Calculated properties

Q: What does PBEsol give for Fe2CoGe [F-43m]?
A: The elastic constant C12 is 197.3 GPa, the elastic constant C44 is 137.6 GPa, the largest spin moment on one atom is 2.661 μB, the Poisson's ratio (Hill average) is 0.330, the longitudinal speed of sound in a polycrystal is 6.146 km/s and the transverse speed of sound in a polycrystal is 3.095 km/s.